DFT results

With DFT-r2SCAN, we obtain for In4AsBi3 (P-43m) (lattice fixed to that of Ga4AsBi3) a lowest optical phonon frequency at Γ (imaginary shown as negative) of -38.55 cm-1. Calculations on MgPtTeO6 (P4_2nm) (600 K) with DFT-r2SCAN yield a frequency below which phonons contribute 50% of κL in 100 nm grains of 100 cm-1 and a frequency below which phonons contribute 90% of κL in 100 nm grains of 216 cm-1.